First-principles data

1. tetragonal Rh₂TiSn in I4/mmm: HSEsol average volume per atom 15 A^3/atom
2. hexagonal TiPtGa in P6₃/mmc: DFT-r2SCAN Ti-projected mean phonon frequency 192 cm^-1, Pt-projected mean phonon frequency 105 cm^-1, Ga-projected mean phonon frequency 177 cm^-1
3. hexagonal CaMnGe₃ in P6₃/mmc: DFT-r2SCAN per-atom electron population of the occupied Mn(3d) states 5.8, barycentre of the filled part of the Mn 3d band referenced to the Fermi energy -2.59 eV, per-atom electron population of the occupied Ge(4s) states 1.5, barycentre of the filled part of the Ge 4s band referenced to the Fermi energy -8.79 eV, per-atom electron population of the occupied Ge(4p) states 3.1, barycentre of the filled part of the Ge 4p band referenced to the Fermi energy -3.23 eV
4. rhombohedral NiSn(BO₃)₂ in R3̄: DFT-r2SCAN fraction of the positive contribution to thermal expansion canceled by modes with negative Grüneisen parameters at 300 K (r2SCAN) 0.00 %, mean linear thermal expansion coefficient at 300 K within the full quasi-harmonic approximation (r2SCAN) 6.2 ppm/K, (∂T/∂P)_S at 300 K (r2SCAN) 2.02 K/GPa
5. YOF(011̄2) [R3̄m] covered by Ni₂Si(100) [Pnma]: r2SCAN+rVV10 (remark: this method failed a lab check: work of separation) work per unit area to separate the interface into two free surfaces 1.54 J m-2
6. cubic ordered GaSb₀.₂₅As₀.₇₅ in P4̄3m, Ga-site vacancy, in the growth limit that most favours this defect: r2SCAN+rVV10 with HSE06 band edges (remark: further charges may be stable) defect formation energy at the valence band maximum (q = +3) 2.71 eV, defect formation energy at the valence band maximum (q = +2) 2.88 eV, defect formation energy at the valence band maximum (q = +1) 2.65 eV, defect formation energy at the valence band maximum (q = -1) 2.87 eV, defect formation energy at the valence band maximum (q = -2) 3.32 eV, defect formation energy at the valence band maximum (q = -3) 4.14 eV
7. hexagonal Mo₁₅S₁₉ in P6₃/m: DFT-r2SCAN (remark: the magnetic order is undecided) net magnetic moment μ 0.0 μ_B/atom
8. Ca5MgAg4 in P4/mmm: DFT-r2SCAN second-order elastic constant C11 56.2 GPa, second-order elastic constant C12 26.3 GPa, second-order elastic constant C13 28.0 GPa, second-order elastic constant C33 46.4 GPa, second-order elastic constant C44 15.4 GPa, second-order elastic constant C66 16.2 GPa
9. TaRu in contact with ZnO(101̄0): r2SCAN with HSE06 band edges (remark: this method failed its lab check) n-SBH -0.31 eV, p-SBH 2.81 eV
10. hexagonal CsTlO₂ in P6₃/mmc, temperature: 300: DFT-HSE06 lattice thermal conductivity along the c axis at 300 K (BTE, HSE06) 1.78 W/(m·K)
11. trigonal LiBiMnBr₆ in P3̄1c: r2SCAN+U+rVV10 hole effective mass mh* in the (001) plane 4.4 m0, effective hole mass along the crystallographic c axis 3.1 m0
12. hexagonal YIrAs in P6̄2m: DFT-r2SCAN mean Bader atomic volume of yttrium 14.2 Å^3, mean Bader atomic volume of iridium 21.3 Å^3, mean Bader atomic volume of arsenic 19.3 Å^3